Calculated properties

formula, symmetry, method, "ε″ (interband, 0.5 eV)", "ε″ (interband, 0.75 eV)", "ε″ (interband, 1 eV)", "ε″ (interband, 1.25 eV)", "ε″ (interband, 1.5 eV)", "ε″ (interband, 2 eV)"
NdIrGe2, Immm, r²SCAN, 46, 27, 27, 18, 16, 15